Simulation summary

## Sr6N3I2Cl (space group P-3m1)
r2SCAN+SOC results
valence spin splitting: 0.00 meV
valence spin splitting coefficient α: 0.00 eV Å
conduction spin splitting: 0.00 meV
conduction spin splitting coefficient α: 0.00 eV Å

## Ba3AuAl4 (space group Pmmn)
r2SCAN meta-GGA results
shear modulus: 9.4 GPa
Young's modulus: 25.6 GPa
Poisson ratio: 0.36
density: 4.67 g/cm³
hydrostatic bulk modulus: 30.5 GPa
universal anisotropy index: 23

## W3Rh5 (space group Amm2)
r2SCAN+SOC results
volume: 14 Å³/atom

## NaAm5Se8 (space group I-4)
r2SCAN+rVV10 results
mean Bader basin volume (Na): 9.1 Å³
mean Bader basin volume (Am): 20.4 Å³
mean Bader basin volume (Se): 28.6 Å³

## Ba6AsP2N (space group P21/c)
r2SCAN+rVV10 results
shear modulus: 11.2 GPa
Young's modulus: 30.3 GPa
Poisson ratio: 0.35
density: 4.69 g/cm³
hydrostatic bulk modulus: 33.2 GPa
universal anisotropy index: 1.5

## In4PAs2Sb (space group I-42m), (100) facet, 9.2 Å film
r2SCAN meta-GGA results
mean distance to the nearest neighbour: 2.617 Å
distance between the film's outermost nuclei: 6.788 Å
shortest distance between two atoms: 2.533 Å

## Cu3BiTe4 (space group I-42m)
HSE06 hybrid DFT results
calculated band gap: 0.0 eV

## rutile SnO2 (space group P4_2/mnm)
r2SCAN+D3(BJ)-ATM results
mean electronic relative permittivity: 4.095
long-wavelength refractive index (mean over directions): 2.024
lab value: electronic permittivity 4 (rutile), refractive index 2 (rutile, approximate)

## Ba3Mg2Cu2P4 (space group P-3m1), at 300 K
r2SCAN meta-GGA results
frequency below which heat is carried (50%): 64 cm-1
frequency below which heat is carried (90%): 202 cm-1

## KFeCl2F (space group P4/mmm)
r2SCAN+U results
volume: 21 Å³/atom

## Cr2AsSe (space group P-6m2)
r2SCAN+SOC results
magnetic anisotropy constant: 0.10 MJ/m³
magnetic anisotropy energy: 0.024 meV per magnetic atom
magnetic anisotropy field: 0.23 T
magnetic hardness parameter: 0.32
bound on the energy product: 166 kJ/m³
spin magnetisation: 1.13 T

## ordered ZnTe0.2Se0.8 (space group I-4m2)
r2SCAN meta-GGA results
highest phonon frequency: 239 cm-1
highest longitudinal phonon frequency at gamma: 239 cm-1
mean phonon frequency: 148 cm-1
Debye temperature of the mean phonon frequency: 283 K
widest phonon gap: 0 cm-1
zero point energy: 27.4 meV/atom

## Cu2GeO3 (space group Cc), Ge-site As
r2SCAN, against HSE06's band edges results
defect's acceptor level, above the valence-band top: 0.56 eV
defect's deepest level, from the nearer band edge: 0.56 eV

## FrCuAm2S4 (space group Cmcm)
r2SCAN+rVV10 results
states at the Fermi level per eV per atom of its element (Cu 3d): 0.32
states at the Fermi level per eV per atom of its element (Am 6d): 0.083
states at the Fermi level per eV per atom of its element (Am 5f): 1.61
states at the Fermi level per eV per atom of its element (S 3p): 0.29

## Ca3MnTa3N8 (space group R-3m)
r2SCAN meta-GGA results
mean Bader basin volume (Ca): 11.5 Å³
mean Bader basin volume (Mn): 7.9 Å³
mean Bader basin volume (Ta): 10.1 Å³
mean Bader basin volume (N): 14.1 Å³

## Tl2ReBr6 (space group Fm-3m)
r2SCAN+rVV10 results
mean field temperature: 47 K
Curie Weiss temperature: -142 K
magnon bandwidth: 16 meV
fastest magnon speed: 13 km/s

## Y6SnSe2S3 (space group C2/m)
r2SCAN meta-GGA results
nearest neighbours (Y–S): 2.77 Å
nearest neighbours (Y–Se): 2.91 Å
nearest neighbours (Y–Sn): 2.95 Å

## YAgSn2Se4 (space group P2/m)
r2SCAN+rVV10 results
mean Bader charge (Ag): 0.38 e
mean Bader charge (Y): 1.93 e
mean Bader charge (Sn): 0.96 e
mean Bader charge (Se): -1.06 e

## LiSc2Rh3 (space group P-3m1)
r2SCAN meta-GGA results
magnetic moment: 0.0 μB/atom

## ZrRh6Si4 (space group P-6m2)
r2SCAN meta-GGA results
colour CIELAB (L*): 76
colour CIELAB (a*): 1
colour CIELAB (b*): 1
colour CIELAB (C*): 1

## In6TiGa11Sb18 (space group P1)
DFT (PBEsol) results
remark: doubtful: the moment doesn't fit the electron count, so bands are partly filled on this k-mesh
largest spin moment on one atom: 0.642 μB

## MnFeCo20Cu2 (space group Amm2)
r2SCAN meta-GGA results
density of states within about 0.4 eV of the Fermi level: 0.711 states/eV per atom
spin polarisation near the Fermi level: -62.40 %
largest spin moment on one atom: 3.393 μB

## a-Sn0.6Zn0.33Al0.07O1.635
r2SCAN+rVV10 results
remark: a learned potential made the glass
harmonic heat capacity (100 K): 0.174 J/(g K)
harmonic heat capacity (150 K): 0.260 J/(g K)
harmonic heat capacity (200 K): 0.326 J/(g K)
harmonic heat capacity (250 K): 0.376 J/(g K)
harmonic heat capacity (300 K): 0.413 J/(g K)
harmonic heat capacity (400 K): 0.460 J/(g K)

## Pd8Au2Sn (space group C2/m)
r2SCAN meta-GGA results
volume: 16 Å³/atom

## Na4(AsO4)(OH) (space group Pnma)
r2SCAN meta-GGA results
electron mass (along a): 0.47 m_e
electron mass (along c): 0.48 m_e
electron mass (along b): 0.49 m_e

## Rb2CuCl2F2 (space group Immm)
r2SCAN meta-GGA results
electron effective mass: 4.80 m_e

## Mn2AuN (space group P6_3/mmc)
r2SCAN meta-GGA results
magnetic moment: 0.0 μB/atom

## Sr2HgPAs (space group Cmc2_1)
BLYP results
remark: doubtful: the gap is so narrow that the bands may be inverted
hole mass (harmonic mean over directions): 0.191 m_e

## MnV4Se8 (space group F-43m), at 300 K
r2SCAN meta-GGA results
cubic forces at classical thermal displacements percent of harmonic: 17
four phonon percent of heat carrying phonons scattering: 3
tunnelling percent of conductivity: 2

## Ca2InN (space group Cmcm), (021) facet, top layer a half-occupied layer of Ca, then N
r2SCAN meta-GGA results
work function: 2.6 eV

## a-Si0.6P0.3Al0.1O2.1
r2SCAN+rVV10 results
remark: a learned potential made the glass
mean Born charge (Al): 2.77 e
mean Born charge (O): -1.56 e
mean Born charge (P): 3.44 e
mean Born charge (Si): 3.31 e

## MoCrMn (space group Imma)
r2SCAN meta-GGA results
permittivity at 633 nm (ε1): 5.6
permittivity at 633 nm (ε2): 37